Simulation summary

Task: estimate the r2SCAN result for NaCuCoSe2 (P3m1).
Answer: gain of the lowest order found, collinear or not, over the try's own 0.0 meV per magnetic atom, gain of a non-collinear order with the crystal held 0.0 meV per magnetic atom, gain of a non-collinear order over the lowest collinear one 0.0 meV per magnetic atom, gain of a non-coplanar order over the lowest flat or collinear one 0.0 meV per magnetic atom, lead of the lowest order, collinear or not, over parallel spins 70 meV per magnetic atom and magnetisation with spins free to turn 0.00 T